First-principles data

r²SCAN predicts that Ba2GdCu3O7 (Pmmm) has a largest local spin moment inside an integration sphere of 6.88 μB. Experiment gives it an ordered moment of 7.4 μB (for Gd, neutron diffraction).

PBEsol gives rhombohedral CaCrBr₆ (R3̄) a formation energy per atom of -1.20 eV atom⁻¹.

r²SCAN predicts that tetragonal Y₄ScCu₅ (P4/mmm) has an ε2^inter(0.5 eV) of 56, an ε2^inter(0.75 eV) of 52, an ε2^inter(1 eV) of 31, an ε2^inter(1.25 eV) of 12, an ε2^inter(1.5 eV) of 7.1 and an ε2^inter(2 eV) of 5.8.

r²SCAN predicts that K2Na2MgZn3P4 (Fmm2) (+3% uniaxial strain along [100]) has a mean atomic volume of 21.8 Å³/atom.

HSE06 predicts that the orthorhombic In₂Al (0 1 0) surface (Fddd) (9.7 Å film) has a workfunction of 4.01 eV.

r2SCAN+U+rVV10 shifted to the HSE06 gap predicts that monoclinic Mn(H₂SO₄)₂(HSO₄)₂ (P2₁/c) has a direct absorption edge (α = 1 μm⁻¹) of 8.15 eV, a calculated E_onset − Eg of 1.66 eV, a direct absorption edge (α = 10 μm⁻¹) of 8.38 eV, an α_direct at λ = 589 nm of 0.00 per μm and a theoretical maximum power conversion efficiency of a 0.5 μm thick solar cell from direct absorption of 0.0 %.

PBEsol predicts that ThCr2Si2-type SrCo₂Si₂ has a density of 5.46 g/cm³ and a DOS(EF) of 0.38 per eV per atom.

r2SCAN+U predicts that FeAlF5 (C2/m) has a net magnetic moment μ of 0.00 μB per atom.